{"compound": "Pd8Se", "space_group": "P-62m", "method": "r2SCAN", "interband ε2 (3 eV)": 10, "interband ε2 (5 eV)": 5.6}